Cu2Ge2PBi3 (C2), on the lattice of Cu2Sn2PBi3 by SOGGA => average DOS within approximately ±0.2 eV of the Fermi level 0.304 states/eV per atom